First-principles data

[r2SCAN meta-GGA] CaLa3Ru [Pm-3m]: electrons per atom (filled shells, La 5d) = 2.2, band centre from the Fermi level (filled shells, La 5d) = -1.50 eV, electrons per atom (filled shells, La 4f) = 0.2, band centre from the Fermi level (filled shells, La 4f) = -1.59 eV, electrons per atom (filled shells, Ru 4d) = 7.4, band centre from the Fermi level (filled shells, Ru 4d) = -2.41 eV
[r²SCAN+rVV10] Br4CrCs2Hg2 [No. 139]: distance to the next valence band of its spin = 0.39 eV
[r²SCAN with HSE06 band edges] GaAs(001) covered by AuGa2 (remark: this method failed a lab check: a barrier's change between two contacts on one III–V crystal; this method failed a lab check: a barrier's change between two nitrides or other such compounds on Si or Ge): electron barrier = 0.85 eV, hole barrier = 0.37 eV
[r²SCAN+rVV10] Pd(001)–BaO-terminated BaZrO3(001) (cubic perovskite type) interface (remark: this method failed a lab check: a work of adhesion's change between two substrates): work of separation = 1.18 J/m², work of adhesion (at most twice the metal's surface energy) = 1.18 J/m², contact angle = 116 degrees